DFT results

Formula, Space group, System, Theory, Remark, Result
BaSr₂Ag₃, No. 123, -, r2SCAN meta-GGA, -, average imaginary part of the interband relative permittivity (800–2500 nm) 7.4
Rb2BaSnSb2, Pmc21, -, r2SCAN+rVV10, -, hull distance 21 meV per atom; cohesive energy per atom 2.89 eV/atom; D_calc 4.71 g cm⁻³; formation energy per atom including spin-orbit coupling -0.732 eV/atom
CuZn₂AlSe₄, No. 121, valence-band holes, HSE06 with spin–orbit coupling, -, peak relaxation-time-normalized power factor at 300 K 10 ×10¹⁰ W/(m K² s); peak relaxation-time-normalized power factor at 600 K 35 ×10¹⁰ W/(m K² s); peak relaxation-time-normalized power factor at 900 K 59 ×10¹⁰ W/(m K² s)
TaNb2Pd, P4mm, -, r2SCAN meta-GGA, -, formation energy per atom -0.12 eV/atom
RbKNaAs, No. 186, -, PET-OMAD-S (machine-learned potential), -, lowest zone-centre optic mode frequency (negative when imaginary) 45.28 cm^-1
ZnBe₃Te₄, No. 215, tellurium on the zinc site, r2SCAN with HSE06 band edges, -, trap level Et − Ev (+2/+1) 0.38 eV; trap depth Ec − Et (+2/+1) 2.33 eV; trap level Et − Ev (+1/0) 0.78 eV; trap depth Ec − Et (+1/0) 1.93 eV; trap level Et − Ev (0/-1) 1.73 eV; trap depth Ec − Et (0/-1) 0.99 eV
ZrO2, P42/nmc, W on Zr's site, DD-RSH-CAM, -, trap level Et − Ev (+2/+1) 3.66 eV; trap depth Ec − Et (+2/+1) 3.00 eV; trap level Et − Ev (+1/0) 4.11 eV; trap depth Ec − Et (+1/0) 2.55 eV; trap level Et − Ev (0/-3) 5.73 eV; trap depth Ec − Et (0/-3) 0.92 eV
Bi₇O₅F₁₁, No. 5, -, r2SCAN meta-GGA, -, stiffness coefficient c46 0.4 GPa
scheelite-type CaSeO₄, -, free carriers (electrons), r2SCAN with spin–orbit coupling, -, peak relaxation-time-normalized power factor at 300 K 3.0 ×10¹⁰ W/(m K² s); peak relaxation-time-normalized power factor at 600 K 8.2 ×10¹⁰ W/(m K² s); peak relaxation-time-normalized power factor at 900 K 15 ×10¹⁰ W/(m K² s)
SnPb₃STeSe₂, No. 25, -1% uniaxial strain along [100], WC, -, calculated lowest direct band-gap energy E_dir 0.324 eV
Ta₂NbTe₄Se₂, No. 156, -, HSE06 hybrid DFT, -, maximum absolute local magnetic moment on Nb (atomic-sphere integration) 0.64 μ_B; maximum absolute local magnetic moment on Ta (atomic-sphere integration) 0.42 μ_B
Cs₃As₂Br₆Cl₃, No. 164, -, r2SCAN+rVV10, -, ab-plane hole mass 2.5 mₑ; hole effective mass along the c axis 0.49 mₑ
KPuTiO5, C2/c, -, r2SCAN meta-GGA, -, electron effective mass mn* (density of states) 11 mₑ; effective density of states in the conduction band at 300 K 9.4e+20 per cm³; ΔE to next CB (same spin) 0.00 eV; separation between the spin-up and spin-down conduction band minima 0.50 eV; effective mass (holes) 3.4 mₑ; hole density-of-states effective mass 2.4 mₑ
Nb3Co3Ge2Si, P-62m, -, mBEEF, -, calculated electronic band gap 0.00 eV
Fr2NaAsBr6, Fm-3m, "(110) surface, 15.6 Å film", r2SCAN+D3(BJ)+SOC, doubtful: it includes the strain energy of another functional's geometry, surface formation energy 0.23 J/m^2
Ca₈As₅Cl, No. 82, -, r2SCAN+rVV10, -, ab-plane hole mass 0.58 mₑ; hole effective mass along the c axis 0.89 mₑ
Y₂Pt₄CuAs₃, No. 115, -, r2SCAN meta-GGA, -, worst-axis resistivity scaling figure of merit ρ0 × λ 29.3 ×10⁻¹⁶ Ω m²
Rb2AgVTe4, Fddd, -, r2SCAN+rVV10, -, minimum vanadium–tellurium bond distance d_min 2.52 Å; minimum silver–tellurium bond distance d_min 2.76 Å; minimum rubidium–tellurium bond distance d_min 3.63 Å
Ta₃Re₂C, No. 213, -, r2SCAN meta-GGA, -, cell volume per atom 14.8 Å^3/atom
Sc₃Te₂S₂, No. 12, -, r2SCAN meta-GGA, -, formation energy per atom -1.81 eV/atom
Zn₃BeTe₄, No. 215, -, Boltzmann equation in r2SCAN+rVV10, -, "off-diagonal share of the lattice thermal conductivity at 300 K from r2SCAN Boltzmann transport 0.90 %; max-to-min anisotropy ratio of the phonon thermal conductivity at 300 K from r²SCAN BTE calculations 1.00; worst-direction phonon thermal conductivity kph at 300 K (Boltzmann transport, r2SCAN) 16.42 W m⁻¹ K⁻¹; r2SCAN Boltzmann-equation mean phonon linewidth relative to frequency at 300 K 0.66 %; average lattice thermal conductivity at 300 K (r2SCAN+rVV10) 16.4 W m⁻¹ K⁻¹"
Y₂TaNbGe₂, No. 115, -, r2SCAN meta-GGA, -, EFG tensor eigenvalue Vzz for Y -3.60 ×10²¹ V/m²; EFG asymmetry parameter η at the Y site 0.04; EFG tensor eigenvalue Vzz for Ta 5.84 ×10²¹ V/m²; EFG asymmetry parameter η at the Ta site 0.00; unsigned quadrupole coupling constant (QCC) of Ta 447 MHz; Ta NQR frequency ν_NQR (highest line) 95.9 MHz
Tl₂Ba₂CaCu₂O₈, No. 139, -, r2SCAN meta-GGA, -, calculated electronic band gap 0.00 eV
LiLaBi3, Pbcm, -, r2SCAN+rVV10, -, D_calc 8.80 g cm⁻³; E_compound − E_competing phases 31 meV per atom; cohesive energy per atom 3.39 eV/atom; N(EF) 0.29 per eV per atom
Sr₂OI₂, No. 72, +2% biaxial strain in the (100) plane, HSE06 hybrid DFT, -, calculated lowest direct band-gap energy E_dir 4.393 eV
RbNiInCl₆, No. 149, -, r2SCAN+U+rVV10, -, electron effective mass mn* (density of states) 14 mₑ; effective density of states in the conduction band at 300 K 1.3e+21 per cm³; ΔE to next CB (same spin) 0.00 eV; separation between the spin-up and spin-down conduction band minima 0.60 eV; effective mass (holes) 7.2 mₑ; hole density-of-states effective mass 7.7 mₑ
La₅Au₃Al₁₇, No. 107, -, r2SCAN meta-GGA, -, shear modulus of elasticity 47.6 GPa; Young modulus 120 GPa; Poisson's ratio ν 0.26; D_calc 5.52 g cm⁻³; hydrostatic bulk modulus 83.3 GPa; universal anisotropy 0.26
Co₂Pt₂IrAl, No. 99, on the lattice of Co2Pt2NiAl, DFT (PBEsol), -, calculated electronic band gap 0.00 eV
PdAuAg₂Bi₆, No. 3, -, r2SCAN meta-GGA, -, DOS within ~0.2 eV of EF 0.403 states/eV per atom
Cs₂LiAsO₄, No. 36, -, r2SCAN meta-GGA, without LO-TO splitting, highest optical phonon frequency at Γ 844 cm^-1
Ag₂HgGeSe₂S₂, No. 42, -, r2SCAN+rVV10, -, bulk elastic modulus 58 GPa
K₂TlTiCl₆, No. 2, -, HSE06 hybrid DFT, -, calculated minimum vertical gap between the valence and conduction bands 2.81 eV; calculated band-gap energy (incl. SOC) 2.67 eV